Na2ThSb2 (#164) by HSE06 => mean atomic volume 32 Å^3/atom
CaAuAs (P-6m2), +2.4% uniaxial strain along [1-100] by PBEsol => mean atomic volume 22 Å^3/atom
CaV2(AsO4)2F2 (#5) by r2SCAN+U => mean atomic volume 13 Å^3/atom
In4AlP4Sb (Imm2), -0.75% uniaxial strain along [010] by GFN1-xTB (tight binding) => mean atomic volume 26 Å^3/atom
EuHgGeSe4 (#40) by r2SCAN+rVV10 => mean atomic volume 27 Å^3/atom
Hf6VBi2 (P-62m) by r2SCAN => mean atomic volume 22 Å^3/atom
SrMg7O8 (#156) by BEEF-vdW => mean atomic volume 13 Å^3/atom
Cd2Zn5S7 (R3m) by PBEsol => mean atomic volume 21 Å^3/atom